Computed values

At the DD-r²SCANH level, cubic InYFr₂I₆ [Fm3̄m] shows a computed largest energy gap near the Fermi level of 4.196 eV and a computed gap between the highest occupied and lowest unoccupied levels of 4.196 eV.